DFT results

Hf1 O32 Zr15 (P1, triclinic); r2SCAN0; total spin moment: 0.00 μB per formula unit
V7B6S6 (P-31m); PBE; total spin moment: 2.04 μB per formula unit
Cr2 Fe1 Se5 (Cmcm, orthorhombic); PBEsol; total spin moment: 0.00 μB per formula unit
O1 Pb1 Ti3 (Pm-3m, cubic); PBEsol (remark: another spin order may be lower); total spin moment: 2.09 μB per formula unit
La4 Sb8 Zn3 (I-42m, tetragonal); r2SCAN+rVV10; total spin moment: 0.00 μB per formula unit
Hf2 Ir1 Mn3 (P63/mmc, hexagonal); r²SCAN (remark: the magnetic order is undecided); total spin moment: 0.00 μB per formula unit
Al1 Mn5 (Cmmm, orthorhombic); r²SCAN (remark: the magnetic order is undecided); total spin moment: 1.97 μB per formula unit
Al3 Co2 La3 (Cmcm, orthorhombic); r²SCAN; total spin moment: 2.1 μB per formula unit
CsNbS2 (P63/mmc); HSE06+D3; total spin moment: 0.00 μB per formula unit
Ba1 Co1 N1 (Cmcm, orthorhombic); r²SCAN; total spin moment: 0.00 μB per formula unit
Mo2 O3 (Fddd, orthorhombic); r2SCAN+U; total spin moment: 0.00 μB per formula unit
O6 Si1 Te1 Zn1 (P312, trigonal); r²SCAN; total spin moment: 0.00 μB per formula unit
Cu4 Gd1 Sc1 (Pmna, orthorhombic); HSE12s (remark: another spin order may be lower); total spin moment: 7.55 μB per formula unit
P1 Pd6 (I4/mmm, tetragonal); r²SCAN; total spin moment: 0.00 μB per formula unit
Co5 Fe2 Mn1 Pt2 (P4/mmm, tetragonal); BEEF-vdW (remark: another spin order may be lower); total spin moment: 18.57 μB per formula unit
F6 K1 Rb1 V1 (F-43m, cubic); PBE (remark: another spin order may be lower); total spin moment: 1.00 μB per formula unit